MACE-MPA-0 (machine-learned potential) predicts that tetragonal HfW2CrN2 (P4mm) has a unit-cell volume of 71.38 Å³, a number of atoms in the cell of 6 and a volume per atom of 11.90 Å³.